DFT results

Within r²SCAN+rVV10, orthorhombic BiMnSn$_2$Se$_5$ [#36] is found to have an electronic density of states N(E$_F$) with SO coupling of 0.33 per eV per atom. cubic neodymium antimonide (NdSb) [#225] was studied in r²SCAN+rVV10, where its electronic density of states N(E$_F$) with SO coupling equals 0.12 per eV per atom. Within r²SCAN, orthorhombic PtAu$_2$In$_6$ [#71] is found to have an electronic density of states N(E$_F$) with SO coupling of 0.31 per eV per atom. Within r²SCAN, orthorhombic WRu$_3$ [#44] is found to have an electronic density of states N(E$_F$) with SO coupling of 0.77 per eV per atom and a cohesive energy E$_c$ including the spin-orbit interaction of 6.48 eV atom⁻¹.